Computed values

At the r2SCAN with HSE06 band edges level, F on O's site in Cd2ZnO3 (Imm2) (site 4d at 0 0.15 0.78) (remark: further charges may be stable; Its formation energy is below zero at every Fermi level, so either the crystal takes up this defect in bulk, or a competing phase that would limit it isn't listed) shows a charge-state transition level (1+/0) referenced to the VBM of 1.25 eV and a charge-state transition level (1+/0) under the CBM of 0.01 eV.

According to r2SCAN with HSE06 band edges, a S-on-Hg antisite (S(Hg)) in HgMg3S4 (P-43m) has a charge-state transition level (2+/1+) referenced to the VBM of 0.45 eV, a charge-state transition level (2+/1+) under the CBM of 2.53 eV, a charge-state transition level (1+/0) referenced to the VBM of 0.96 eV, a charge-state transition level (1+/0) under the CBM of 2.02 eV, a charge-state transition level (0/1-) referenced to the VBM of 2.12 eV and a charge-state transition level (0/1-) under the CBM of 0.86 eV.

At the HSE level, a Li-on-Hg substitution (Li(Hg)) in InHgAsSe (R3m) shows a charge-state transition level (0/1-) referenced to the VBM of 0.02 eV and a charge-state transition level (0/1-) under the CBM of 0.18 eV.

At the r2SCAN with HSE06 band edges level, a Si-on-Al substitution (Si(Al)) in CuAu-ordered AlGaAs2 (P-4m2) shows a charge-state transition level (1+/0) referenced to the VBM of 1.83 eV and a charge-state transition level (1+/0) under the CBM of 0.02 eV.

At the HSE level, an Al-on-N antisite (Al(N)) in Al7ScN8 (Cm) (site multiplicity 4, Wyckoff letter b, coordinates 0.03, 0.26, 0.18) (remark: further charges may be stable) shows a charge-state transition level (0/1-) referenced to the VBM of 5.18 eV and a charge-state transition level (0/1-) under the CBM of 0.20 eV.

According to DD-RSH-CAM, an Ag-site vacancy (V(Ag)) in InAg2BS4 (I-4) (Wyckoff 2c, x = 0, y = 0.5, z = 0.25) has a charge-state transition level (0/1-) referenced to the VBM of 0.11 eV and a charge-state transition level (0/1-) under the CBM of 2.41 eV.

At the r2SCAN with HSE06 band edges level, a Te-on-Sb substitution (Te(Sb)) in half-Heusler NiScSb shows a charge-state transition level (1+/0) referenced to the VBM of 0.37 eV and a charge-state transition level (1+/0) under the CBM of 0.03 eV.

At the r2SCAN+rVV10 with HSE06 band edges level, interstitial Bi (Bi(i)) in In3BiS4 (Cc) (remark: further charges may be stable) shows a charge-state transition level (3+/2+) referenced to the VBM of 0.44 eV, a charge-state transition level (3+/2+) under the CBM of 0.76 eV, a charge-state transition level (2+/1+) referenced to the VBM of 0.52 eV, a charge-state transition level (2+/1+) under the CBM of 0.68 eV, a charge-state transition level (1+/0) referenced to the VBM of 1.19 eV and a charge-state transition level (1+/0) under the CBM of 0.01 eV.

At the HSE level, a Sr-on-Au antisite (Sr(Au)) in Au2SrO4 (I41/a) (remark: further charges may be stable) shows a charge-state transition level (0/1-) referenced to the VBM of 0.84 eV and a charge-state transition level (0/1-) under the CBM of 2.42 eV.

According to DD-RSH-CAM, interstitial Al (Al(i)) in Al7GaO12 (R-3) (remark: further charges may be stable) has a charge-state transition level (1+/0) referenced to the VBM of 9.33 eV and a charge-state transition level (1+/0) under the CBM of 0.05 eV.

According to r2SCAN with HSE06 band edges, F on Se's site in zinc-blende ZnSe (F-43m) has a charge-state transition level (1+/1-) referenced to the VBM of 1.97 eV and a charge-state transition level (1+/1-) under the CBM of 0.45 eV.

According to PBE0, a Ti–Zr defect pair (Ti(Al)–Zr(Al)) in sapphire (Al2O3) has a charge-state transition level (2+/1+) referenced to the VBM of 3.98 eV, a charge-state transition level (1+/0) referenced to the VBM of 5.44 eV, a charge-state transition level (0/1-) referenced to the VBM of 6.79 eV and a charge-state transition level (1-/2-) referenced to the VBM of 8.15 eV.